{"compound": "Na2CaP4O12", "space_group": "P4/nbm, No. 125", "method": "DFT (r2SCAN)", "rms displacement at 298 K (Na, c) [Å]": 0.126, "rms displacement at 298 K (Na, perpendicular to c) [Å]": 0.138, "rms displacement at 298 K (Ca, c) [Å]": 0.091, "rms displacement at 298 K (Ca, perpendicular to c) [Å]": 0.082, "rms displacement at 298 K (P, c) [Å]": 0.076, "rms displacement at 298 K (P, perpendicular to c) [Å]": 0.073}
{"compound": "ZnInMoO4 (zinc indium molybdenum oxide)", "space_group": "Imma, No. 74", "method": "r²SCAN+U", "rms displacement at 298 K (Zn, a) [Å]": 0.079, "rms displacement at 298 K (Zn, b) [Å]": 0.077, "rms displacement at 298 K (Zn, c) [Å]": 0.074, "rms displacement at 298 K (In, a) [Å]": 0.063, "rms displacement at 298 K (In, b) [Å]": 0.073, "rms displacement at 298 K (In, c) [Å]": 0.066}
{"compound": "ZrCoP (zirconium cobalt phosphide)", "space_group": "Pnma, No. 62", "method": "DFT (r2SCAN)", "rms displacement at 298 K (Zr, a) [Å]": 0.054, "rms displacement at 298 K (Zr, b) [Å]": 0.058, "rms displacement at 298 K (Zr, c) [Å]": 0.054, "rms displacement at 298 K (Co, a) [Å]": 0.063, "rms displacement at 298 K (Co, b) [Å]": 0.061, "rms displacement at 298 K (Co, c) [Å]": 0.067}
{"compound": "Sr2MnO3F", "space_group": "P4/nmm, No. 129", "method": "r²SCAN+U", "rms displacement at 298 K (Sr, c) [Å]": 0.073, "rms displacement at 298 K (Sr, perpendicular to c) [Å]": 0.081, "rms displacement at 298 K (Mn, c) [Å]": 0.070, "rms displacement at 298 K (Mn, perpendicular to c) [Å]": 0.055, "rms displacement at 298 K (O, c) [Å]": 0.097, "rms displacement at 298 K (O, perpendicular to c) [Å]": 0.081}
{"compound": "Ag2GeO3", "space_group": "Cmc21, No. 36", "method": "DFT (r2SCAN)", "rms displacement at 298 K (Ag, a) [Å]": 0.166, "rms displacement at 298 K (Ag, b) [Å]": 0.158, "rms displacement at 298 K (Ag, c) [Å]": 0.167, "rms displacement at 298 K (Ge, a) [Å]": 0.112, "rms displacement at 298 K (Ge, b) [Å]": 0.081, "rms displacement at 298 K (Ge, c) [Å]": 0.090}
{"compound": "La2MnN3 (lanthanum manganese nitride)", "space_group": "Immm, No. 71", "method": "DFT (r2SCAN)", "rms displacement at 298 K (N, a) [Å]": 0.098, "rms displacement at 298 K (N, b) [Å]": 0.073, "rms displacement at 298 K (N, c) [Å]": 0.077}
{"compound": "Rb2CeSc2S6 (rubidium cerium scandium sulfide)", "space_group": "C2/m, No. 12", "method": "r²SCAN+rVV10", "rms displacement at 298 K (Rb, a) [Å]": 0.153, "rms displacement at 298 K (Rb, b) [Å]": 0.149, "rms displacement at 298 K (Rb, c) [Å]": 0.116, "rms displacement at 298 K (Ce, a) [Å]": 0.084, "rms displacement at 298 K (Ce, b) [Å]": 0.081, "rms displacement at 298 K (Ce, c) [Å]": 0.105}
{"compound": "Rb3CeAc2S6 (rubidium cerium actinium sulfide)", "space_group": "C2/m, No. 12", "method": "r²SCAN+rVV10", "rms displacement at 298 K (Ac, a) [Å]": 0.086, "rms displacement at 298 K (Ac, b) [Å]": 0.086, "rms displacement at 298 K (Ac, c) [Å]": 0.106, "rms displacement at 298 K (S, a) [Å]": 0.103, "rms displacement at 298 K (S, b) [Å]": 0.103, "rms displacement at 298 K (S, c) [Å]": 0.108}
{"compound": "K2Y4Cu4Se9 (potassium yttrium copper selenide)", "space_group": "C2/m, No. 12", "method": "DFT (r2SCAN)", "rms displacement at 298 K (Cu, a) [Å]": 0.129, "rms displacement at 298 K (Cu, b) [Å]": 0.118, "rms displacement at 298 K (Cu, c) [Å]": 0.128, "rms displacement at 298 K (Se, a) [Å]": 0.096, "rms displacement at 298 K (Se, b) [Å]": 0.092, "rms displacement at 298 K (Se, c) [Å]": 0.100}
{"compound": "C12H4F6", "space_group": "C2/c, No. 15", "method": "r²SCAN+rVV10", "rms displacement at 298 K (C, a) [Å]": 0.137, "rms displacement at 298 K (C, b) [Å]": 0.158, "rms displacement at 298 K (C, c) [Å]": 0.136, "rms displacement at 298 K (H, a) [Å]": 0.209, "rms displacement at 298 K (H, b) [Å]": 0.211, "rms displacement at 298 K (H, c) [Å]": 0.204}
{"compound": "MnInAlS4 (manganese indium aluminum sulfide)", "space_group": "I-4, No. 82", "method": "DFT (r2SCAN)", "rms displacement at 298 K (Mn, c) [Å]": 0.124, "rms displacement at 298 K (Mn, perpendicular to c) [Å]": 0.110, "rms displacement at 298 K (In, c) [Å]": 0.099, "rms displacement at 298 K (In, perpendicular to c) [Å]": 0.114, "rms displacement at 298 K (Al, c) [Å]": 0.101, "rms displacement at 298 K (Al, perpendicular to c) [Å]": 0.099}
{"compound": "SrCaPb", "space_group": "Pnma", "method": "DFT (r2SCAN)", "rms displacement at 298 K (Pb, a) [Å]": 0.116, "rms displacement at 298 K (Pb, b) [Å]": 0.107, "rms displacement at 298 K (Pb, c) [Å]": 0.111}
{"compound": "Zn2Si2AsP3", "space_group": "C2, No. 5", "method": "DFT (r2SCAN)", "rms displacement at 298 K (As, a) [Å]": 0.082, "rms displacement at 298 K (As, b) [Å]": 0.078, "rms displacement at 298 K (As, c) [Å]": 0.078, "rms displacement at 298 K (P, a) [Å]": 0.078, "rms displacement at 298 K (P, b) [Å]": 0.079, "rms displacement at 298 K (P, c) [Å]": 0.078}
{"compound": "MgGaMoO4 (magnesium gallium molybdenum oxide)", "space_group": "Imma, No. 74", "method": "r²SCAN+U", "rms displacement at 298 K (Mo, a) [Å]": 0.060, "rms displacement at 298 K (Mo, b) [Å]": 0.054, "rms displacement at 298 K (Mo, c) [Å]": 0.053, "rms displacement at 298 K (O, a) [Å]": 0.068, "rms displacement at 298 K (O, b) [Å]": 0.071, "rms displacement at 298 K (O, c) [Å]": 0.068}
{"compound": "CrSnSe3", "space_group": "P21/m", "method": "r²SCAN+rVV10", "rms displacement at 298 K (Cr, a) [Å]": 0.081, "rms displacement at 298 K (Cr, b) [Å]": 0.083, "rms displacement at 298 K (Cr, c) [Å]": 0.098, "rms displacement at 298 K (Sn, a) [Å]": 0.097, "rms displacement at 298 K (Sn, b) [Å]": 0.106, "rms displacement at 298 K (Sn, c) [Å]": 0.121}
{"compound": "Ga2VO4 (gallium vanadium oxide)", "space_group": "Imma, No. 74", "method": "r²SCAN+U", "rms displacement at 298 K (Ga, a) [Å]": 0.064, "rms displacement at 298 K (Ga, b) [Å]": 0.061, "rms displacement at 298 K (Ga, c) [Å]": 0.059, "rms displacement at 298 K (V, a) [Å]": 0.064, "rms displacement at 298 K (V, b) [Å]": 0.058, "rms displacement at 298 K (V, c) [Å]": 0.057}